When the neutral bismuth vacancy (V_Bi) in Ca2BiScO6 (P21/c, No. 14) (Bi-rich regime) is calculated with r²SCAN, the unrelaxed formation energy E_f is 11.55 eV and the ΔM_tot is 1 μ_B. We ran r²SCAN on the neutral hafnium vacancy (V_Hf) in HfZrO4 (Cmmm, No. 65) (Hf-rich regime) and found that its unrelaxed formation energy E_f is 19.44 eV and its ΔM_tot is 2 μ_B. When the neutral strontium vacancy (V_Sr) in SrO2 (I4/mmm, No. 139) (Sr-rich regime) is calculated with r²SCAN, the unrelaxed formation energy E_f is 8.32 eV and the ΔM_tot is 2 μ_B. When the neutral manganese vacancy (V_Mn) in Mn3ZnC (Pm-3m, No. 221) (Mn-rich regime) is calculated with r²SCAN, the unrelaxed formation energy E_f is 2.17 eV and the ΔM_tot is -3.9 μ_B. We ran r2SCAN+rVV10 on the neutral selenium vacancy (V_Se) in W7MoSe16 (P-6m2, No. 187) (6n site at (0.5, 0.5, 0.37), Se-rich conditions) and found that its unrelaxed formation energy E_f is 3.38 eV and its ΔM_tot is 0.0 μ_B. We ran r²SCAN on a neutral Sb vacancy in Ca3Al3SbSi2O14 (P321) (Sb-rich) and found that its unrelaxed formation energy E_f is 14.40 eV and its ΔM_tot is 1 μ_B. We ran r²SCAN on a neutral S vacancy in Y2Cu(SO4)2(TeO3)2 (P-1) (S-rich) and found that its unrelaxed formation energy E_f is 14.14 eV and its ΔM_tot is 0.0 μ_B. We ran r²SCAN on the neutral oxygen vacancy (V_O) in CaLu2O4 (Pnma, No. 62) (4c position, (x, y, z) = (0.37, 0.25, 0.52), oxygen-rich environment) and found that its unrelaxed formation energy E_f is 7.10 eV and its ΔM_tot is 0.0 μ_B.